Formula & Space group & Theory & Result \\
\hline
Hf2 Te1 & C2/m, No. 12 & PBEsol & cell volume V (Z = 8) 555.8 Å³ \\
F6 Hg1 Na3 & R3, No. 146 & BLYP & volume of the unit cell (hexagonal axes) 455.9 Å³; number of atoms in the cell 30; volume per atom 15.20 Å³ \\